trirutile-type Al2TeO6, face: (0 0 1) / DFT-r2SCAN / weighted surface energy of the Wulff shape: 1.57 J m-2 / flatness of the Wulff construction: 1 / elongation of the Wulff polyhedron: 1.33 / sphericity of the Wulff shape: 0.90 / formation energy at a particle size of 5 nm: -2.254 eV atom⁻¹ / area fraction of {001} facets in the Wulff shape: 8 %
SbTe5 (space group C2221) / r²SCAN+D4 / weighted surface energy of the Wulff shape: 0.28 J m-2 / flatness of the Wulff construction: 1.06 / elongation of the Wulff polyhedron: 1.04 / formation energy at a particle size of 5 nm: 0.068 eV atom⁻¹
KBa2Mg2Mn3As5 (space group P4/nmm) / r²SCAN+rVV10 / weighted surface energy of the Wulff shape: 0.46 J m-2 / percentage of total facet area from the dominant form in the equilibrium morphology: 65 % / flatness of the Wulff construction: 3.99 / elongation of the Wulff polyhedron: 1 / sphericity of the Wulff shape: 0.67 / formation energy at a particle size of 5 nm: -0.845 eV atom⁻¹